Simulation summary

formula, symmetry, method, energy of mixing from InBr3 and YBr3 in the C2/m structure [meV/atom], shear modulus (Hill average) [GPa], Young's modulus (Hill average) [GPa], highest zone-centre vibration of the computed cell [cm⁻¹], Poisson's ratio (Hill average)
YInBr₆, "C2, #5", LDA, 14.54, 7.60, 19.48, 219.5, 0.282